Rb2Zr2S3 in #166 / rev-vdW-DF2 / energy barrier for interlayer sliding 0.06 meV/Å² / barrier height for layer gliding (at the higher-barrier gap where there are two) 0.06 meV/Å²